Simulation summary

Pd5AgGe2 [Immm]
functional: DFT-r2SCAN
electrons per atom (filled shells, Ge 4p): 2.6
band centre from the Fermi level (filled shells, Ge 4p): -4.39 eV

Th3GeSi4 [Amm2], (010) surface plane
functional: RPBE
adsorption energy of whole N2 in RPBE: -0.58 eV

La3Au2Sn4 [C2/m]
functional: DFT-r2SCAN
resistivity times mean free path along worst axis: 37.9 ×10⁻¹⁶ Ω m²

Sr4Ta2O9 [P6_3/m], point defect Eu_Sr, 2b position, fractional coordinates 0, 0, 0, optimal growth conditions for forming the defect
functional: r2SCAN with HSE06 band edges
formation energy with Fermi level in mid gap: -0.36 eV

shandite-type Pd3Pb2S2, conduction-band electrons
functional: r2SCAN + SOC
remark: The undoped crystal's own electrons and holes change the coefficient by 10 μV/K or more up to 10²⁰ per cm³ at 300 K, up to 10²¹ at 600 K and up to 10²¹ at 900 K, and the second set's often at heavier doping and lower temperature too. Those values hang on the overlap, and on giving electrons and holes the same relaxation time. r2SCAN can close a real gap
highest power factor over relaxation time (300 K): 16 ×10¹⁰ W/(m K² s)
highest power factor over relaxation time (600 K): 30 ×10¹⁰ W/(m K² s)
highest power factor over relaxation time (900 K): 37 ×10¹⁰ W/(m K² s)

CsSb(PO4)2 [P-3], temp. 300 K
functional: DFT-r2SCAN
frequency below which heat is carried (50%): 58 cm-1
frequency below which heat is carried (90%): 259 cm-1

V7Al [Cmmm]
functional: DFT-r2SCAN
mean Bader basin volume (V): 13.3 Å³
mean Bader basin volume (Al): 14.9 Å³

SrCaPt2Ga4 [Amm2]
functional: DFT-PBEsol
elastic Debye temperature: 240.3 K

B4P2AsSb [P-4m2]
functional: DFT-PBEsol
volume: 13.4 Å³ per atom

Zr3Zn3C [Fd-3m]
functional: r2SCAN, with independent particles
film's extinction coefficient k at 365 nm: 2.30
film's refractive index n at 365 nm: 2.76

PrIrGe [Pnma]
functional: DFT-r2SCAN
elastic constant (C11): 209 GPa
elastic constant (C12): 77.3 GPa
elastic constant (C13): 120 GPa
elastic constant (C22): 183 GPa
elastic constant (C23): 83.1 GPa
elastic constant (C33): 133 GPa

CoSb2O4 [P4_2/m]
functional: r2SCAN+U
energy above hull: 0.0 meV/atom
density: 5.60 g/cm³
formation energy with spin-orbit coupling: -1.445 eV/atom

Ba2Rh4SnSb3 [P-4m2]
functional: DFT-r2SCAN
mean Bader charge (Ba): 1.26 e
mean Bader charge (Rh): -0.72 e
mean Bader charge (Sn): 0.34 e
mean Bader charge (Sb): 0.01 e

SrLaMnTaO6 [Pc]
functional: r2SCAN+U
elastic constant (C11): 246 GPa
elastic constant (C12): 107 GPa
elastic constant (C13): 114 GPa
elastic constant (C22): 214 GPa
elastic constant (C23): 107 GPa
elastic constant (C33): 227 GPa

hexagonal CdSe(11-20) on a monoclinic BiVO4(010) substrate
functional: r2SCAN+rVV10 with HSE06 band edges
valence offset (film less substrate): 1.38 eV

Lu12AgTa3O28 [P2]
functional: r2SCANh
calculated band gap: 1.34 eV